* Y2ZnRuO6 (Ibca): r2SCAN unit cell volume (80 atoms) 1027 Å³